* Li2InGaTe4 (I-4, #82): LDA volume of the conventional unit cell 474.6 Å³, number of formula units Z 2